First-principles data

Q: What does PET-MAD-S 1.6 (machine-learned potential) give for SrCd2Bi2 [P-3m1, no. 164]?
A: The bulk modulus is 36 GPa.